DFT results

LaPt2Sn [P63/mmc, #194] by PBE -> unit cell volume (8 atoms) 179.4 Å³